compound	symmetry	method	remark	result
CaO5UZn	P21/m, no. 11	PET-OMat, harmonic, on a structure that the potential relaxed and DFT didn't	-	MLIP ratio of the top to the bottom of the first phonon gap (1 if gapless) 1.02; zero-point energy from a machine-learned potential 57.1 meV atom⁻¹; vibrational entropy at 298 K from a machine-learning potential 176.0 J/(mol K)
CuNiYZn	R3m, no. 160	r²SCAN	-	E_hull 50 meV atom⁻¹; E_coh 3.84 eV per atom; electronic DOS g(EF) 0.56 per eV per atom; Sommerfeld constant without mass enhancement 5.32 mJ/(mol K²); calculated density 6.81 g/cm^3
Mn10N8Ni	C2/m, no. 12	r²SCAN	-	E_hull 55 meV atom⁻¹; E_coh 4.46 eV per atom; electronic DOS g(EF) 0.33 per eV per atom; Sommerfeld constant without mass enhancement 14.8 mJ/(mol K²); calculated density 6.27 g/cm^3
CoPdPt2	R3m, no. 160	r²SCAN	-	E_hull 41 meV atom⁻¹; E_coh 5.14 eV per atom; electronic DOS g(EF) 0.99 per eV per atom; Sommerfeld constant without mass enhancement 9.36 mJ/(mol K²); calculated density 16.12 g/cm^3; heat of formation with spin-orbit effects included -0.083 eV per atom
B2Cr2Ni	Immm, no. 71	r²SCAN	-	constant-volume heat capacity at 50 K 6.0 J/(mol K); constant-volume heat capacity at 100 K 32.5 J/(mol K); constant-volume heat capacity at 200 K 72.5 J/(mol K); constant-volume heat capacity at 298 K 93.0 J/(mol K); constant-volume heat capacity at 600 K 114.5 J/(mol K); constant-volume heat capacity at 1000 K 121.0 J/(mol K)
In2Nb	P4/mmm, no. 123	PBEsol+DMFT	-	γ 2.730 mJ/(mol K²)
LaPt2Ge3	I4/mmm	r²SCAN	-	E_hull 75 meV atom⁻¹; E_coh 5.28 eV per atom; electronic DOS g(EF) 0.56 per eV per atom; Sommerfeld constant without mass enhancement 7.92 mJ/(mol K²); calculated density 10.46 g/cm^3; heat of formation with spin-orbit effects included -0.782 eV per atom
AuPt5Zn6	Cmmm, no. 65	r²SCAN	-	E_hull 1 meV atom⁻¹; E_coh 3.95 eV per atom; electronic DOS g(EF) 0.19 per eV per atom; Sommerfeld constant without mass enhancement 5.4 mJ/(mol K²); calculated density 15.06 g/cm^3; heat of formation with spin-orbit effects included -0.540 eV per atom
HfGeH	C2/m	r²SCAN, quasi-harmonic to first order, at constant pressure, with the electrons' part, if any	-	r2SCAN-calculated heat capacity Cp at 300 K 52.5 J/(mol K)
a-Ti16.3Nb10.4La5.9O67.4	-	r²SCAN+rVV10	a learned potential made the glass	phonon entropy at 300 K 2.32 k_B per atom; zero-point vibrational energy 70.6 meV atom⁻¹
CoRh3	P63/mmc, no. 194	PBEsol+DMFT	-	γ 31.188 mJ/(mol K²)
Ni2Pt8Zn	C2/m, no. 12	r²SCAN	-	E_hull 30 meV atom⁻¹; E_coh 5.29 eV per atom; electronic DOS g(EF) 0.83 per eV per atom; Sommerfeld constant without mass enhancement 21.6 mJ/(mol K²); calculated density 18.25 g/cm^3; heat of formation with spin-orbit effects included -0.161 eV per atom
B2BaRh3	P6/mmm, no. 191	PBEsol+DMFT	-	γ 4.122 mJ/(mol K²)
N2Sc3	P-3m1, no. 164	r²SCAN	-	E_hull 13 meV atom⁻¹; E_coh 6.08 eV per atom; electronic DOS g(EF) 0.32 per eV per atom; Sommerfeld constant without mass enhancement 3.80 mJ/(mol K²); calculated density 3.82 g/cm^3
AlAs2Ni7Te2	I4/mmm, no. 139	r²SCAN	-	E_hull 49 meV atom⁻¹; E_coh 4.16 eV per atom; electronic DOS g(EF) 0.32 per eV per atom; Sommerfeld constant without mass enhancement 9.0 mJ/(mol K²); calculated density 7.67 g/cm^3; heat of formation with spin-orbit effects included -0.289 eV per atom
Ca2Ag4Al5	Fmmm	r²SCAN	-	E_hull 55 meV atom⁻¹; E_coh 3.30 eV per atom; electronic DOS g(EF) 0.26 per eV per atom; Sommerfeld constant without mass enhancement 6.7 mJ/(mol K²); calculated density 4.82 g/cm^3
HgS2Tl2	Pnnm, no. 58	a learned potential, harmonic, on a structure that the potential relaxed and DFT didn't	-	MLIP ratio of the top to the bottom of the first phonon gap (1 if gapless) 1.46; zero-point energy from a machine-learned potential 22.4 meV atom⁻¹; vibrational entropy at 298 K from a machine-learning potential 242.0 J/(mol K)
Al2HoNi	Cmcm, no. 63	r²SCAN	-	E_hull 0.0 meV atom⁻¹; electronic DOS g(EF) 0.39 per eV per atom; Sommerfeld constant without mass enhancement 3.64 mJ/(mol K²); calculated density 6.63 g/cm^3
Mo2W	Cmcm, no. 63	PBEsol+DMFT	-	γ 4.323 mJ/(mol K²)
BaFe2O8P2	P1, no. 1	r²SCAN+U	-	constant-volume heat capacity at 50 K 40 J/(mol K); constant-volume heat capacity at 100 K 101 J/(mol K); constant-volume heat capacity at 200 K 179 J/(mol K); constant-volume heat capacity at 298 K 225 J/(mol K); constant-volume heat capacity at 600 K 286 J/(mol K); constant-volume heat capacity at 1000 K 309 J/(mol K)
EuIr4B4	P42/n	r²SCAN	-	E_hull 0.0 meV atom⁻¹; E_coh 6.74 eV per atom; electronic DOS g(EF) 0.63 per eV per atom; Sommerfeld constant without mass enhancement 13.41 mJ/(mol K²); calculated density 13.8 g/cm^3; heat of formation with spin-orbit effects included -0.565 eV per atom
Ni2Ti	Fmmm, no. 69	PBEsol+DMFT	-	γ 7.425 mJ/(mol K²)
GaIrLi2	F-43m, no. 216	r²SCAN	-	E_hull 0.0 meV atom⁻¹; E_coh 3.73 eV per atom; electronic DOS g(EF) 0.27 per eV per atom; Sommerfeld constant without mass enhancement 2.52 mJ/(mol K²); calculated density 8.74 g/cm^3; heat of formation with spin-orbit effects included -0.430 eV per atom
Bi-doped NiAl3 (Bi on 7/24 Al sites)	-	r²SCAN	it fails the test of stability	relative volume of formation -4.30 %; ΔHf -0.1448 eV/atom; formation energy relative to competing phases 0.2612 eV/atom